DFT results

1. double perovskite CdBa2TeO6: r2SCAN meta-GGA (remark: no self-trapped carrier was found) stabilization energy due to electron self-trapping 0.00 eV
2. TlGaO3 [C2/m]: r2SCAN meta-GGA (remark: no self-trapped carrier was found) stabilization energy due to electron self-trapping 0.00 eV
3. monoclinic Ti2MgCa3O8 [P2_1/c]: r2SCAN meta-GGA stabilization energy due to electron self-trapping 0.87 eV, self-trapped electron level depth 2.09 eV, E_CBM − E_level for an electron self-trapped on titanium 2.09 eV